Simulation summary

- Pd3MnSr2Sb4 [P-4m2]: DFT-r2SCAN (remark: metallic, and in good metals electrons carry most of the heat) ratio of bulk modulus to shear modulus 3.30, longitudinal speed of sound 3.82 km s⁻¹, transverse elastic wave velocity vt 1.77 km s⁻¹, average sound velocity 2.00 km s⁻¹, θ_Debye 207 K, minimum lattice contribution to the thermal conductivity 0.50 W/m·K
- CdSc2Se4 [Fd-3m], Sc on Cd's site, in the growth that favours it most: r²SCAN+rVV10 with HSE06 band edges formation energy at the VBM for charge state +1 -0.56 eV, formation energy at the VBM for charge state 0 0.78 eV